DFT results

Pt2Ti9N8 in I4/mmm; r²SCAN; unit-cell volume: 401.7 Å³; number of formula units Z: 2
PbSiGe2 in P3m1; PET-OMAD-S (machine-learned potential); volume of the unit cell (Z = 1): 104.6 Å³
monoclinic TeSe$_{3}$O$_{8}$ in Pm; r2SCAN+D3(BJ); unit cell volume: 172.8 Å³; number of formula units Z: 1
BiPt2P7F24 in R3m; HSE06+D3; cell volume (hexagonal axes): 1730 Å³; number of formula units Z: 3; volume per atom: 16.96 Å³
orthorhombic dysprosium ferrite (DyFeO$_{3}$) in Pnma; revPBE; unit cell volume (Z = 4): 233.4 Å³
orthorhombic AlInSbAs in Pmm2; GGA-PBEsol; unit cell volume: 113.7 Å³; number of atoms in the cell: 4; volume per atom: 28.42 Å³
tetragonal PdNiHf$_{2}$Ge$_{2}$ in P$\bar{4}$m2; r²SCAN; unit cell volume (Z = 1): 106.1 Å³
rhombohedral C$_{11}$H$_{9}$O$_{10}$ in R3; r²SCAN; cell volume V (hexagonal axes): 2162 Å³; number of formula units Z: 6; volume per atom: 12.01 Å³
rhombohedral ordered Ga$_{0.5}$In$_{0.5}$S in R3m; GGA-PBEsol (remark: doubtful: it relaxed to a cell whose proportions differ from the given one's by over 8%); unit cell volume (hexagonal axes, 12 atoms): 239.0 Å³; volume per atom: 19.92 Å³
tetragonal indium metal (In) in I4$_{1}$/amd; r²SCAN; volume of the unit cell: 108.2 Å³; number of atoms in the cell: 4
Mg2Zn2S3Te in R3m; SevenNet-l3i5 (machine-learned potential); unit cell volume (hexagonal axes): 575.3 Å³; number of formula units Z: 3; volume per atom: 23.97 Å³
tetragonal ordered Sc$_{0.6}$In$_{0.4}$N in I4/mmm; GGA-PBE; unit-cell volume (20 atoms): 243.6 Å³; volume per atom: 12.18 Å³
tetragonal strontium titanium trioxide (SrTiO$_{3}$) in P4mm; GGA-PBEsol; cell volume (5 atoms): 59.02 Å³
cubic ZnRh$_{7}$ in Fm$\bar{3}$m; GGA-PBEsol; unit cell volume: 430.5 Å³; number of atoms in the cell: 32
rhombohedral HfP$_{2}$Se$_{6}$ in R3; r2SCAN+rVV10; unit cell volume (hexagonal axes, 27 atoms): 724.7 Å³; volume per atom: 26.84 Å³
tetragonal bismuth sesquioxide (Bi$_{2}$O$_{3}$) in P$\bar{4}$b2; MACE-MPA-0 (machine-learned potential); volume of the conventional unit cell: 377.4 Å³; number of atoms in the cell: 20
Tl2BiF7 in Cm; r²SCAN; unit cell volume (20 atoms): 339.2 Å³
cubic SiB$_{2}$S$_{3}$ in Im$\bar{3}$; r²SCAN; unit-cell volume (Z = 12): 1536 Å³; volume per atom: 21.34 Å³
Hf4Cu3AgGe8 in I-42m; r²SCAN; unit cell volume: 527.3 Å³; number of formula units Z: 2
rhombohedral InCoO$_{3}$ in R3c; r2SCAN+U; unit-cell volume (hexagonal axes, 30 atoms): 308.4 Å³
orthorhombic NbTaP$_{2}$ in Imm2; PET-OMat-S (machine-learned potential); unit cell volume: 128.3 Å³; number of formula units Z: 2; volume per atom: 16.04 Å³
orthorhombic AlLiNa$_{2}$Sb$_{2}$ in Ibam; r2SCAN+rVV10; volume of the conventional unit cell: 597.4 Å³; number of atoms in the cell: 24
hexagonal titanium monoaluminide (TiAl) in P$\bar{6}$m2; GGA-PBEsol; volume of the unit cell (Z = 1): 32.58 Å³; volume per atom: 16.29 Å³
cubic Na$_{3}$SbTe$_{3}$ in P2$_{1}$3; r2SCAN+rVV10; volume of the unit cell (28 atoms): 866.3 Å³